AlNbO$_{4}$ (aluminum niobate) (space group P2/c, #13) by MPB, on r2SCAN with the gap of HSE06 → min. wavelength for anomalous dispersion (negative β$_{2}$) in a waveguide 598 nm